DFT results

Calculations on monoclinic Na4CoCr3O8 in C2/m, monoclinic with r2SCAN+U yield a site-projected magnetic moment of Co of 0.04 μ_B.
With r2SCAN, we obtain for orthorhombic ErSi$_{2}$ in Cmcm, orthorhombic a stiffness matrix element C$_{44}$ of 72.3 GPa, a stiffness matrix element C$_{55}$ of 83.2 GPa and a stiffness matrix element C$_{66}$ of 70.8 GPa.
Calculations on a tetragonal AlLaGe(112) slab in I4$_{1}$md, tetragonal (top layer Al, then La and, on the other side, top layer Ge, then La) with r2SCAN yield a mean E$_{surf}$ of 0.93 J m-2 and a half the trace of the mean surface stress tensor (tensile positive) of 1.0 N/m.
With r2SCAN, we obtain for monoclinic Ti$_{2}$Mg$_{15}$O$_{14}$NF$_{4}$ in P2/m, monoclinic a lowest plasma energy ħω_p over all polarisations of 0.00 eV, a ratio of the second-largest to the largest principal plasma energy of 1, a total solar absorptance of a smooth, flat surface of 79 %, a localised surface plasmon Q factor (−ε$_{1}$/ε$_{2}$) for 555 nm light of 0.00 and a reflectance at 555 nm of 8 %.
With HSE06+SOC, we obtain for monoclinic ordered Ba$_{0.5}$Sr$_{0.25}$Ca$_{0.25}$Te in P2/m, monoclinic an undoped electrical conductivity over relaxation time along the best-conducting direction at 900 K of 3.9e-05 ×10¹⁸ per Ω m s, an undoped conductivity-to-relaxation-time ratio in the second most conductive principal direction at 900 K of 3.7e-05 ×10¹⁸ per Ω m s and a relaxation-time-normalized conductivity at 900 K (undoped, third-highest principal value) of 3.7e-05 ×10¹⁸ per Ω m s.
Calculations on Ga$_{20}$As$_{22}$Se$_{36}$S$_{22}$ glass with r2SCAN+rVV10 (remark: a learned potential made the glass; its conductivities tend to be high) yield a κ$_{min}$ (Cahill-Pohl, 300 K) of 0.36 W/(m·K), a Cahill–Pohl κ$_{min}$(T → ∞) of 0.37 W/(m·K), a longitudinal sound velocity of 2.82 km s⁻¹ and a transverse sound velocity of 1.55 km s⁻¹.
With r2SCAN, we obtain for InHf4N3 in P63/mmc an average Bader volume per In atom of 25.0 Å³, an average Bader volume per Hf atom of 13.0 Å³ and an average Bader volume per N atom of 12.0 Å³.
Calculations on monoclinic MgBiO$_{2}$F in P2$_{1}$/m, monoclinic with r2SCAN yield an occupation n_6s per Bi atom of 1.7, an occupied Bi 6s band centre relative to the VBM of -7.71 eV, an occupation n_6p per Bi atom of 1.4, an occupied Bi 6p band centre relative to the VBM of -2.91 eV, an occupation n_2p per O atom of 5.2 and an occupied O 2p band centre relative to the VBM of -1.88 eV.